scandium sulfide (Sc$_3$S$_4$) in C2/m by DFT (r2SCAN) -> spectral width of the indefinite-permittivity range 0.02 eV, mean imaginary dielectric constant ε₂ due to interband transitions at wavelengths of 800 to 2500 nm 3.5
barium copper oxide (Ba$_3$Cu$_2$O$_5$) in P222$_1$ by DFT (r2SCAN) -> calculated density 5.70 g/cc, energy relative to competing phases 110 meV atom⁻¹, cohesive energy 4.76 eV atom⁻¹
R-3m TlBiS2(0001) on P63/mmc WS2(0001) by r2SCAN+rVV10 with HSE06 band edges -> hole barrier from TlBiS$_2$ into WS$_2$ 0.95 eV
SrPtTeO$_6$ in P312, -4.5% biaxial strain in (0001), no Poisson relaxation by HSE06+BSE -> energy of the first bright exciton 4.141 eV
intermetallic LaCu$_2$ in P6/mmm by DFT (r2SCAN) -> La c-axis RMS displacement at 298 K 0.103 angstrom, rms vibrational amplitude of lanthanum in a direction perpendicular to c at 298 K 0.112 angstrom, Cu c-axis RMS displacement at 298 K 0.133 angstrom, rms vibrational amplitude of copper in a direction perpendicular to c at 298 K 0.108 angstrom
C$_{16}$H$_{10}$O$_4$S$_{10}$ in P-1, pressure: 1 GPa by r2SCAN+D3(BJ) -> min. optical phonon freq. at Γ (imag. as negative) 32.51 cm-1
barium gold nitride (Ba$_8$Au$_3$N) in C222 by DFT (r2SCAN) -> density of states at the Fermi level 0.66 per eV per atom
intermetallic Nb$_4$Au in Fmmm by PET-OMAD-S (machine-learned potential) -> min. optical phonon freq. at Γ (imag. as negative) 37.99 cm-1
lithium hafnium iridium germanide (LiHfIrGe) in F-43m by PET-MAD-S 1.6 (machine-learned potential) -> bulk modulus B$_0$ 155 GPa
intermetallic Ta$_4$W$_3$Pd in Pmmm by DFT (r2SCAN) -> interband contribution to ε$_2$ at 0.5 eV 86, interband contribution to ε$_2$ at 0.75 eV 62, interband contribution to ε$_2$ at 1 eV 50, interband contribution to ε$_2$ at 1.25 eV 46, interband contribution to ε$_2$ at 1.5 eV 36, interband contribution to ε$_2$ at 2 eV 29
intermetallic LiSrGa in I4/mmm by DFT (r2SCAN) -> shortest Ga–Ga bond length 2.58 angstrom, shortest Li–Ga bond length 2.70 angstrom, shortest Sr–Ga bond length 3.34 angstrom
cubic barium oxide (100)/chalcopyrite copper aluminum ditelluride (001) interface by r2SCAN+rVV10 with HSE06 band edges -> hole barrier from BaO into CuAlTe$_2$ -0.00284 eV, electron barrier from CuAlTe$_2$ into BaO 1.11 eV
SrTi(PO$_4$)$_2$ in C2/c, evaluated at temperature T = 300 K by DFT (r2SCAN) -> frequency at 50% cumulative lattice thermal conductivity 67 cm-1, frequency at 90% cumulative lattice thermal conductivity 347 cm-1
intermetallic CaPdAuBi in F-43m by DFT (r2SCAN) -> interband contribution to ε$_2$ at 0.5 eV 32, interband contribution to ε$_2$ at 0.75 eV 38, interband contribution to ε$_2$ at 1 eV 37, interband contribution to ε$_2$ at 1.25 eV 37, interband contribution to ε$_2$ at 1.5 eV 48, interband contribution to ε$_2$ at 2 eV 15
hafnium nickel phosphide (Hf$_2$NiP$_2$) in P6$_3$/mmc by DFT (r2SCAN) -> shortest Ni–P bond length 2.15 angstrom, shortest Hf–P bond length 2.58 angstrom
Cr$_2$Fe$_3$CoGa$_2$C$_2$ in Fmmm by SevenNet-0 (machine-learned potential) -> transverse acoustic velocity v$_T$ in polycrystalline form 2.847 km/s, elastic-constant Debye temperature T$_D$ 428.6 K
intermetallic Nb$_2$NiIr in P4/mmm by DFT (r2SCAN) -> Drude plasma frequency 6.51 eV, rms electron group velocity at E$_F$ 5.58 ×10⁵ m/s, interconnect figure of merit ρλ 7.07 ×10⁻¹⁶ Ω m², plasma frequency along the direction where it is lowest 6.40 eV, maximum plasma frequency 6.73 eV, ρλ along the most favorable axis 7.01 ×10⁻¹⁶ Ω m²
CsCo₂AsBr₈ in R-3 by r2SCAN+U+rVV10 -> effective mass of conduction electrons within the a–b plane 7.7 m0
AlTaO4 in Pbcn by hybrid DFT (HSE06) -> calculated electronic band gap 4.99 eV
BaCu$_2$GeS$_4$ in P3$_1$21, nitrogen-on-sulfur substitution (NS), 6c (0.09, 0.76, 0.5) by DD-RSH-CAM -> charge-state transition level (−1/0) referenced to the VBM 1.36 eV, charge-state transition level (−1/0) under the CBM 1.70 eV
CoAl2 in Cmcm by DFT (PBEsol) -> density of states within about 0.2 eV of the Fermi energy 0.457 states/eV per atom, isotropic shear modulus μ (Hill approximation) 65.48 GPa, Hill-averaged Young's modulus 171.4 GPa, polarization-averaged intraband plasma energy 4.312 eV, product of resistivity and electron mean free path, averaged over directions 13.06 10⁻¹⁶ Ω m², Poisson's ratio (Hill) 0.309
Pnma LaYO3(001) on F-43m TmNiSb(110) by r2SCAN+rVV10 with HSE06 band edges (remark: 4f levels left out) -> hole barrier from LaYO$_3$ into TmNiSb -2.93 eV, electron barrier from TmNiSb into LaYO$_3$ 3.04 eV
Si$_2$N$_2$O in Cmc2$_1$, defect pair of an oxygen monovacancy and hydrogen in an interstitial position (V$_\text{O}$–H$_\text{i}$) by PBE0 -> charge-state transition level (−2/−1) referenced to the VBM 6.86 eV
intermetallic La$_2$Rh$_2$Pd(100) slab in P4/mbm, 11.0 Å thick film by r2SCAN-L -> E$_{vac}$ − E$_F$ 3.07 eV
BaAu$_2$GeSeS$_3$ in P1 by HSE06 + spin-orbit coupling -> intrinsic conductivity per unit relaxation time (σ/τ) at T = 900 K 0.00055 ×10¹⁸ per Ω m s
intermetallic Ti$_2$TaIr in P4$_2$/mmc by BEEF-vdW -> volume 16.3 Å^3/atom
thortveitite-type Mn$_2$P$_2$O$_7$ by PBEsol+U -> strongest infrared line wavenumber 1045 cm-1, absolute infrared intensity of the most intense band 1996 km/mol, total IR intensity 8845 km/mol, highest LO frequency of the IR-active modes 1183 cm-1
intermetallic Ti$_3$NbRh$_2$ in P4/mmm by DFT (r2SCAN) -> Drude plasma frequency 4.04 eV, rms electron group velocity at E$_F$ 3.72 ×10⁵ m/s, interconnect figure of merit ρλ 12.1 ×10⁻¹⁶ Ω m², plasma frequency along the direction where it is lowest 2.41 eV, maximum plasma frequency 4.64 eV, ρλ along the most favorable axis 9.31 ×10⁻¹⁶ Ω m²
intermetallic Ti$_5$InGa$_4$ in P4/mmm by DFT (r2SCAN) -> Re(ε) at 633 nm 2.6, imaginary dielectric function ε$_2$(633 nm) 18
Ge$_3$Si$_{13}$ in P1 by r2SCAN + spin-orbit coupling (remark: The undoped crystal's own electrons and holes change the coefficient by 10 μV/K or more up to 10¹⁹ per cm³ at 900 K, and the second set's often at heavier doping and lower temperature too. Those values hang on the gap, and on giving electrons and holes the same relaxation time. r2SCAN usually makes a gap too narrow. HSE06 gives these bands a gap of 1.07 eV) -> undoped thermopower S at 600 K with relaxation time inversely proportional to the DOS 43 μV K⁻¹, undoped thermopower S at 900 K with relaxation time inversely proportional to the DOS 56 μV K⁻¹
silver beryllium tin selenide (Ag$_2$BeSnSe$_4$) in I-42m by r2SCAN+rVV10 -> Ag-site V$_{zz}$ -6.59 ×10²¹ V/m², EFG asymmetry parameter η at the Ag site 0.00, Be-site V$_{zz}$ 0.00 ×10²¹ V/m², Sn-site V$_{zz}$ 4.77 ×10²¹ V/m², EFG asymmetry parameter η at the Sn site 0.00, Se-site V$_{zz}$ 29.5 ×10²¹ V/m²
Sc$_6$C$_2$Sb$_3$ in I4/mmm by DFT (r2SCAN) -> DOS(E$_F$) (with SOC) 0.35 per eV per atom